First-principles data

Formula	Symmetry	Method	Result
TaIr5Al4	P4/mmm	HSE06	cell volume V (Z = 1) 137.5 Å³
trigonal BaCu₂LaSb₂	No. 164	r2SCAN+rVV10	cell volume V 159.2 Å³; number of atoms in the cell 6; volume per atom 26.54 Å³
hexagonal CeZn₅	No. 191	r2SCAN+rVV10	cell volume V (6 atoms) 102.5 Å³
monoclinic SrCm₂HfO₆	No. 14	r²SCAN	cell volume V 297.0 Å³; number of atoms in the cell 20
YVO4	I41/amd	LDA	cell volume V (Z = 4) 306.0 Å³; volume per atom 12.75 Å³
orthorhombic BaCdNa₂Sb₂	No. 26	r²SCAN	cell volume V (12 atoms) 377.3 Å³; volume per atom 31.44 Å³
cubic Cu₃MoSe₄	No. 215	PBEsol	cell volume V (8 atoms) 167.7 Å³
α-quartz O₂Si	No. 154	PBEsol+D3	cell volume V 105.4 Å³; number of formula units Z 3; volume per atom 11.71 Å³
L12 TiZn₃	No. 221	optB88-vdW	cell volume V 60.82 Å³; number of atoms in the cell 4; volume per atom 15.21 Å³
orthorhombic BaCd₅Zn₂	No. 71	r²SCAN	cell volume V 380.0 Å³; number of formula units Z 2; volume per atom 23.75 Å³
trigonal CrMo₂N₄W	No. 164	LDA	cell volume V (Z = 1) 74.34 Å³
orthorhombic CuIInP	No. 24	PET-OMat-S (machine-learned potential)	cell volume V (Z = 4) 444.2 Å³; volume per atom 27.76 Å³
ZnCdSe4	P21/c	SevenNet-l3i5 (machine-learned potential)	cell volume V 281.7 Å³; number of atoms in the cell 12; volume per atom 23.47 Å³
orthorhombic Al₂FeV	No. 69	PBEsol	cell volume V 212.8 Å³; number of formula units Z 4
tetragonal Ga₂GeO	No. 122	PBEsol	cell volume V (16 atoms) 271.7 Å³
cubic Al₂Pd	No. 225	EAM (force field)	cell volume V (Z = 4) 221.5 Å³; volume per atom 18.46 Å³
graphite (C)	No. 194	LDA	cell volume V 34.59 Å³; number of atoms in the cell 4
monoclinic C₄Hf₂NbW	No. 12	SevenNet-0 (machine-learned potential)	cell volume V 186.8 Å³; number of formula units Z 2
rhombohedral La₂NP	No. 166	HSE06	cell volume V (hexagonal axes) 271.9 Å³; number of atoms in the cell 12
HfNbAg	I4mm	LDA	cell volume V 106.7 Å³; number of formula units Z 2
monoclinic B₂BeC₂	No. 6	r2SCANh	cell volume V 39.50 Å³; number of formula units Z 1; volume per atom 7.900 Å³
SrPd2Zn2	I4/mmm	r2SCAN+rVV10	cell volume V (Z = 2) 195.8 Å³; volume per atom 19.58 Å³
InGaAl2P2Sb2	P2	revTPSS	cell volume V 206.8 Å³; number of formula units Z 1
rhombohedral Cd₃Se₂SnTe₂	No. 160	rVV10	cell volume V (hexagonal axes) 661.6 Å³; number of atoms in the cell 24; volume per atom 27.57 Å³
rhombohedral Ca₄O₅V	No. 166	r2SCAN+U+rVV10	cell volume V (hexagonal axes) 766.8 Å³; number of atoms in the cell 60
orthorhombic CaMoO₄	No. 63	PBEsol	cell volume V (Z = 4) 347.0 Å³
NaCl-type BaTe	-	MACE-MPA-0 (machine-learned potential)	cell volume V (Z = 4) 355.3 Å³
orthorhombic Ca₂Ga₂O₅	No. 46	PBE	cell volume V (36 atoms) 450.1 Å³; volume per atom 12.50 Å³
tetragonal AgHf	No. 129	r²SCAN	cell volume V 77.25 Å³; number of atoms in the cell 4
hexagonal close-packed Ti	-	optB88-vdW	cell volume V 34.26 Å³; number of atoms in the cell 2; volume per atom 17.13 Å³
tetragonal AgCuY	No. 107	LDA	cell volume V 108.4 Å³; number of formula units Z 2; volume per atom 18.07 Å³
rhombohedral Ho₂Ni₂Sc	No. 148	r²SCAN	cell volume V (hexagonal axes, Z = 9) 918.0 Å³